Calculated properties

Q: What does r²SCAN + SOC give for PdF4 in Fdd2 (remark: The undoped crystal's own electrons and holes change the coefficient by 10 μV/K or more up to 10¹⁹ per cm³ at 900 K, and the second set's often at heavier doping and lower temperature too. Those values hang on the gap, and on giving electrons and holes the same relaxation time. r2SCAN usually makes a gap too narrow. HSE06 gives these bands a gap of 2.97 eV; The holes are so heavy that they may hop rather than move in bands, which the calculation assumes)?
A: The undoped Seebeck coefficient (a, 600 K) is -406 μV/K, the undoped Seebeck coefficient (a, 900 K) is -288 μV/K, the undoped Seebeck coefficient (b, 600 K) is -109 μV/K, the undoped Seebeck coefficient (b, 900 K) is -87 μV/K, the undoped Seebeck coefficient (c, 600 K) is -238 μV/K and the undoped Seebeck coefficient (c, 900 K) is -160 μV/K.

Task: estimate the HSE06 + SOC result for BaBi4O12Sr3 in P1.
Answer: undoped Seebeck coefficient (600 K) -320 μV/K and undoped Seebeck coefficient (900 K) -217 μV/K

Q: What does r²SCAN + SOC give for PbSr2 in Pnma (remark: The undoped crystal's own electrons and holes change the coefficient by 10 μV/K or more up to 10¹⁹ per cm³ at 600 K and up to 10²⁰ at 900 K, and the second set's often at heavier doping and lower temperature too. Those values, of which some even have their sign reversed, hang on the gap, and on giving electrons and holes the same relaxation time. r2SCAN usually makes a gap too narrow. HSE06 gives these bands a gap of 0.12 eV)?
A: The undoped Seebeck coefficient (a, 600 K) is 54 μV/K, the undoped Seebeck coefficient (b, 300 K) is -501 μV/K, the undoped Seebeck coefficient (b, 600 K) is -354 μV/K and the undoped Seebeck coefficient (b, 900 K) is -283 μV/K.

Task: estimate the HSE06 + SOC result for delta′-niobium mononitride.
Answer: undoped Seebeck coefficient (a, 300 K) 4 μV/K, undoped Seebeck coefficient (a, 600 K) 8 μV/K, undoped Seebeck coefficient (a, 900 K) 11 μV/K, undoped Seebeck coefficient (c, 300 K) 11 μV/K, undoped Seebeck coefficient (c, 600 K) 22 μV/K and undoped Seebeck coefficient (c, 900 K) 33 μV/K

Task: estimate the r²SCAN + SOC result for Ag2HgSiTe2Se2 in C2 (remark: The undoped crystal's own electrons and holes change the coefficient by 10 μV/K or more up to 10¹⁸ per cm³ at 600 K and up to 10¹⁹ at 900 K, and the second set's often at heavier doping and lower temperature too. Those values, of which some even have their sign reversed, hang on the gap, and on giving electrons and holes the same relaxation time. r2SCAN usually makes a gap too narrow. HSE06 gives these bands a gap of 0.88 eV).
Answer: undoped Seebeck coefficient (best conducting, 300 K) -296 μV/K, undoped Seebeck coefficient (best conducting, 600 K) -251 μV/K, undoped Seebeck coefficient (best conducting, 900 K) -222 μV/K, undoped Seebeck coefficient (second, 300 K) -511 μV/K, undoped Seebeck coefficient (second, 600 K) -277 μV/K and undoped Seebeck coefficient (second, 900 K) -244 μV/K

Task: estimate the r²SCAN + SOC result for CuInZrSeS2 in Cmcm (remark: The undoped crystal's own electrons and holes change the coefficient by 10 μV/K or more up to 10¹⁸ per cm³ at 600 K and up to 10¹⁹ at 900 K, and the second set's often at heavier doping and lower temperature too. Those values hang on the gap, and on giving electrons and holes the same relaxation time. r2SCAN usually makes a gap too narrow).
Answer: undoped Seebeck coefficient (c, 300 K) 684 μV/K, undoped Seebeck coefficient (c, 600 K) 407 μV/K and undoped Seebeck coefficient (c, 900 K) 288 μV/K

Q: What does r²SCAN + SOC give for SeTeZn2 in P3m1 (remark: The undoped crystal's own electrons and holes change the coefficient by 10 μV/K or more up to 10¹⁸ per cm³ at 900 K, and the second set's often at heavier doping and lower temperature too. Those values hang on the gap, and on giving electrons and holes the same relaxation time. r2SCAN usually makes a gap too narrow. HSE06 gives these bands a gap of 1.21 eV)?
A: The undoped Seebeck coefficient (a, 600 K) is -184 μV/K, the undoped Seebeck coefficient (a, 900 K) is -147 μV/K, the undoped Seebeck coefficient (c, 600 K) is -679 μV/K and the undoped Seebeck coefficient (c, 900 K) is -482 μV/K.

Task: estimate the r²SCAN + SOC result for Sr2ZnPN in P21/m.
Answer: undoped Seebeck coefficient (600 K) 428 μV/K and undoped Seebeck coefficient (900 K) 294 μV/K

Task: estimate the r²SCAN + SOC result for CdIn2SnAs4 in I-42m (remark: The undoped crystal's own electrons and holes change the coefficient by 10 μV/K or more up to 10¹⁹ per cm³ at 300 K, up to 10¹⁹ at 600 K and up to 10²⁰ at 900 K, and the second set's often at heavier doping and lower temperature too. Those values, of which some even have their sign reversed, hang on the gap, and on giving electrons and holes the same relaxation time. r2SCAN usually makes a gap too narrow. HSE06 gives these bands a gap of 0.30 eV).
Answer: undoped Seebeck coefficient (300 K) -76 μV/K, undoped Seebeck coefficient (600 K) -68 μV/K and undoped Seebeck coefficient (900 K) -62 μV/K

Task: estimate the r²SCAN + SOC result for Zn2Sn2As3P in C2 (remark: The undoped crystal's own electrons and holes change the coefficient by 10 μV/K or more up to 10¹⁸ per cm³ at 600 K and up to 10¹⁹ at 900 K, and the second set's often at heavier doping and lower temperature too. Those values hang on the gap, and on giving electrons and holes the same relaxation time. r2SCAN usually makes a gap too narrow. HSE06 gives these bands a gap of 0.95 eV).
Answer: undoped Seebeck coefficient (300 K) -666 μV/K, undoped Seebeck coefficient (600 K) -321 μV/K and undoped Seebeck coefficient (900 K) -211 μV/K

Q: What does r²SCAN + SOC give for AsInSeZn in R3m (remark: The undoped crystal's own electrons and holes change the coefficient by 10 μV/K or more up to 10¹⁹ per cm³ at 900 K, and the second set's often at heavier doping and lower temperature too. Those values hang on the gap, and on giving electrons and holes the same relaxation time. r2SCAN usually makes a gap too narrow. HSE06 gives these bands a gap of 0.90 eV)?
A: The undoped Seebeck coefficient (300 K) is -534 μV/K, the undoped Seebeck coefficient (600 K) is -319 μV/K and the undoped Seebeck coefficient (900 K) is -222 μV/K.

Q: What does HSE06 + SOC give for AlInS2 in C2/c?
A: The undoped Seebeck coefficient (best conducting, 600 K) is -195 μV/K, the undoped Seebeck coefficient (best conducting, 900 K) is -161 μV/K, the undoped Seebeck coefficient (second, 600 K) is -125 μV/K, the undoped Seebeck coefficient (second, 900 K) is -158 μV/K, the undoped Seebeck coefficient (third, 600 K) is -286 μV/K and the undoped Seebeck coefficient (third, 900 K) is -82 μV/K.

Task: estimate the r²SCAN + SOC result for Ga2In6O8Pd in Fm-3m (remark: The undoped crystal's own electrons and holes change the coefficient by 10 μV/K or more up to 10¹⁸ per cm³ at 900 K, and the second set's often at heavier doping and lower temperature too. Those values hang on the gap, and on giving electrons and holes the same relaxation time. r2SCAN usually makes a gap too narrow. HSE06 gives these bands a gap of 1.86 eV; The holes are so heavy that they may hop rather than move in bands, which the calculation assumes).
Answer: undoped Seebeck coefficient (900 K) -588 μV/K

Task: estimate the r²SCAN + SOC result for Se2SnSr in Cm (remark: The undoped crystal's own electrons and holes change the coefficient by 10 μV/K or more up to 10¹⁸ per cm³ at 600 K and up to 10¹⁹ at 900 K, and the second set's often at heavier doping and lower temperature too. Those values hang on the gap, and on giving electrons and holes the same relaxation time. r2SCAN usually makes a gap too narrow. HSE06 gives these bands a gap of 0.62 eV).
Answer: undoped Seebeck coefficient (300 K) 40 μV/K, undoped Seebeck coefficient (600 K) 15 μV/K and undoped Seebeck coefficient (900 K) 1 μV/K

Q: What does r²SCAN + SOC give for ZrTe5 in Cmcm (remark: The undoped crystal's own electrons and holes change the coefficient by 10 μV/K or more up to 10¹⁹ per cm³ at 300 K, up to 10²⁰ at 600 K and up to 10²⁰ at 900 K, and the second set's often at heavier doping and lower temperature too. Those values, of which some even have their sign reversed, hang on the gap, and on giving electrons and holes the same relaxation time. r2SCAN usually makes a gap too narrow. HSE06 gives these bands a gap of 0.07 eV)?
A: The undoped Seebeck coefficient (c, 600 K) is -100 μV/K and the undoped Seebeck coefficient (c, 900 K) is -83 μV/K.

Task: estimate the r²SCAN + SOC result for NdOSbZn in P4/nmm (remark: The undoped crystal's own electrons and holes change the coefficient by 10 μV/K or more up to 10¹⁸ per cm³ at 300 K, up to 10¹⁹ at 600 K and up to 10²⁰ at 900 K, and the second set's often at heavier doping and lower temperature too. Those values, of which some even have their sign reversed, hang on the gap, and on giving electrons and holes the same relaxation time. r2SCAN usually makes a gap too narrow. In the DFT code and without spin-orbit coupling, HSE06 gives these bands a gap of 0.83 eV).
Answer: undoped Seebeck coefficient (a, 300 K) -147 μV/K, undoped Seebeck coefficient (a, 600 K) -92 μV/K, undoped Seebeck coefficient (a, 900 K) -51 μV/K, undoped Seebeck coefficient (c, 300 K) -34 μV/K, undoped Seebeck coefficient (c, 600 K) 25 μV/K and undoped Seebeck coefficient (c, 900 K) 26 μV/K